First-principles data

MnVW4Se12 (P-6) by r2SCAN+rVV10 -> shear modulus of elasticity 32 GPa, modulus of elasticity 78 GPa
Ta4Nb3W2 (C2/m) by r²SCAN -> shear modulus of elasticity 57.4 GPa, modulus of elasticity 158 GPa, negative ratio of transverse to axial strain 0.38, crystallographic density Dx 14.5 g/cm^3, inverse volume compressibility 213 GPa, elastic anisotropy (universal index) 0.14
U2Ni2Sn (P4/mbm) by r²SCAN -> shear modulus of elasticity 39.5 GPa, modulus of elasticity 106 GPa, negative ratio of transverse to axial strain 0.34, crystallographic density Dx 12 g/cm^3, inverse volume compressibility 109 GPa, elastic anisotropy (universal index) 0.39
Sr4ON (P2/m) by r²SCAN -> shear modulus of elasticity 14 GPa, modulus of elasticity 37 GPa
Zr8N5 (C2/m) by r²SCAN -> shear modulus of elasticity 111 GPa, modulus of elasticity 279 GPa
Re2Si (Pbam) by r²SCAN -> shear modulus of elasticity 182 GPa, modulus of elasticity 457 GPa
Ba2Pd(AsO4)2 (C2/m) by r²SCAN -> shear modulus of elasticity 20.7 GPa, modulus of elasticity 55.5 GPa, negative ratio of transverse to axial strain 0.34, crystallographic density Dx 4.79 g/cm^3, inverse volume compressibility 55.9 GPa, elastic anisotropy (universal index) 2.4
Sc3Sn (P6_3/mmc) by r²SCAN -> shear modulus of elasticity 41.9 GPa, modulus of elasticity 105 GPa, negative ratio of transverse to axial strain 0.26, crystallographic density Dx 4.62 g/cm^3, inverse volume compressibility 72.1 GPa, elastic anisotropy (universal index) 0.18
Cu3SiSeS3 (Cm) by r²SCAN -> shear modulus of elasticity 31.9 GPa, modulus of elasticity 85.1 GPa, negative ratio of transverse to axial strain 0.33, crystallographic density Dx 4.51 g/cm^3, inverse volume compressibility 85.9 GPa, elastic anisotropy (universal index) 0.96
KPt3P (P4mm) by PBEsol -> shear modulus of elasticity 57 GPa, modulus of elasticity 152 GPa
Ba2Ti11O24 (P1) by r²SCAN -> shear modulus of elasticity 51.8 GPa, modulus of elasticity 137 GPa, negative ratio of transverse to axial strain 0.32, crystallographic density Dx 4.37 g/cm^3, inverse volume compressibility 120 GPa, elastic anisotropy (universal index) 1.9
Cu3TaNbO8 (P1) by r²SCAN -> shear modulus of elasticity 55.7 GPa, modulus of elasticity 145 GPa, negative ratio of transverse to axial strain 0.30, crystallographic density Dx 6.57 g/cm^3, inverse volume compressibility 101 GPa, elastic anisotropy (universal index) 1.7
Sr2PN3 (Cmcm) by r²SCAN -> shear modulus of elasticity 61.7 GPa, modulus of elasticity 156 GPa, negative ratio of transverse to axial strain 0.26, crystallographic density Dx 4.55 g/cm^3, inverse volume compressibility 109 GPa, elastic anisotropy (universal index) 0.93
Ca5Sn3H (I4/mcm) by r²SCAN -> shear modulus of elasticity 25.7 GPa, modulus of elasticity 63.5 GPa, negative ratio of transverse to axial strain 0.23, crystallographic density Dx 3.72 g/cm^3, inverse volume compressibility 39.3 GPa, elastic anisotropy (universal index) 0.35
YPt2Al3 (P6/mmm) by r²SCAN -> shear modulus of elasticity 71.2 GPa, modulus of elasticity 183 GPa, negative ratio of transverse to axial strain 0.29, crystallographic density Dx 8.81 g/cm^3, inverse volume compressibility 142 GPa, elastic anisotropy (universal index) 0.05; vs experiment: YPt2Al3 (YPt2Al3 type, Cmmm): density = 8.93 g/cm³ (single crystal, X-ray density, single-crystal XRD)
Rh3PdAl4 (P4/mmm) by r²SCAN -> shear modulus of elasticity 92.4 GPa, modulus of elasticity 240 GPa, negative ratio of transverse to axial strain 0.30, crystallographic density Dx 8.05 g/cm^3, inverse volume compressibility 201 GPa, elastic anisotropy (universal index) 0.50
Sc2Ni2Sn (P4/mbm) by r²SCAN -> shear modulus of elasticity 43.8 GPa, modulus of elasticity 116 GPa, negative ratio of transverse to axial strain 0.33, crystallographic density Dx 6.44 g/cm^3, inverse volume compressibility 112 GPa, elastic anisotropy (universal index) 0.50
NaSeH (R3m) by r²SCAN -> shear modulus of elasticity 7.9 GPa, modulus of elasticity 21.0 GPa, negative ratio of transverse to axial strain 0.32, crystallographic density Dx 2.95 g/cm^3, inverse volume compressibility 20.0 GPa, elastic anisotropy (universal index) 2.5
YMnAl (Imma) by r²SCAN -> shear modulus of elasticity 51.5 GPa, modulus of elasticity 124 GPa
Sr2Pd7 (R-3m) by r²SCAN -> shear modulus of elasticity 40.9 GPa, modulus of elasticity 109 GPa, negative ratio of transverse to axial strain 0.33, crystallographic density Dx 8.89 g/cm^3, inverse volume compressibility 109 GPa
Cr3Si-type V3As by r²SCAN -> shear modulus of elasticity 117 GPa, modulus of elasticity 297 GPa
PbHfO4 (Pnc2) by r²SCAN -> shear modulus of elasticity 63 GPa, modulus of elasticity 166 GPa
Ba3MoO6 (P2_1/c) by r²SCAN -> shear modulus of elasticity 30.5 GPa, modulus of elasticity 83.2 GPa, negative ratio of transverse to axial strain 0.37, crystallographic density Dx 5.94 g/cm^3, inverse volume compressibility 102 GPa, elastic anisotropy (universal index) 1.7
LaB2C (R-3m) by r²SCAN -> shear modulus of elasticity 103 GPa, modulus of elasticity 249 GPa
URuSn (P-62m) by r²SCAN -> shear modulus of elasticity 47.4 GPa, modulus of elasticity 127 GPa, negative ratio of transverse to axial strain 0.34, crystallographic density Dx 12.2 g/cm^3, inverse volume compressibility 134 GPa, elastic anisotropy (universal index) 0.19
YAuZnIn (F-43m) by r²SCAN -> shear modulus of elasticity 27.5 GPa, modulus of elasticity 74.8 GPa, negative ratio of transverse to axial strain 0.36, crystallographic density Dx 9.50 g/cm^3, inverse volume compressibility 88.5 GPa, elastic anisotropy (universal index) 0.89
chalcopyrite LiAlTe2 by r2SCAN+rVV10 -> shear modulus of elasticity 14.3 GPa, modulus of elasticity 37.3 GPa, negative ratio of transverse to axial strain 0.30, crystallographic density Dx 4.05 g/cm^3, inverse volume compressibility 31.8 GPa, elastic anisotropy (universal index) 1.1
La3YIn2 (Pmc21) by r²SCAN -> shear modulus of elasticity 20.3 GPa, modulus of elasticity 52.5 GPa, negative ratio of transverse to axial strain 0.29, crystallographic density Dx 6.39 g/cm^3, inverse volume compressibility 42.4 GPa, elastic anisotropy (universal index) 1.1
La4IrAg (F-43m) by r²SCAN -> shear modulus of elasticity 6 GPa, modulus of elasticity 17 GPa
ScTi3N4 (Cmmm) by r²SCAN -> shear modulus of elasticity 194 GPa, modulus of elasticity 471 GPa
Nb2V4InSn (Pmmn) by r²SCAN -> shear modulus of elasticity 76 GPa, modulus of elasticity 190 GPa
tetragonal LiErO2 by r²SCAN -> shear modulus of elasticity 60.6 GPa, modulus of elasticity 154 GPa, negative ratio of transverse to axial strain 0.27, crystallographic density Dx 6.98 g/cm^3, inverse volume compressibility 92.8 GPa, elastic anisotropy (universal index) 1.6